DFT results

LaAgMoWO8 [No. 82] was studied in HSE12s (remark: doubtful: it includes the strain energy of another functional's geometry), where its energy of mixing from LaAgMo2O8 and LaAgW2O8 in the I-4 structure equals -1.565 meV/atom.